Calculated properties

Within derived from diffusion Monte Carlo on cohesion (with LDA's fixed nodes, against r2SCAN+rVV10), Ba2AsI (R-3m) is found to have a reduction in cohesive energy by diffusion Monte Carlo of 0.20 eV per atom.
1T-zirconium disulfide was studied in derived from diffusion Monte Carlo on cohesion (with LDA's fixed nodes, against r2SCAN+rVV10), where its reduction in cohesive energy by diffusion Monte Carlo equals 0.14 eV per atom.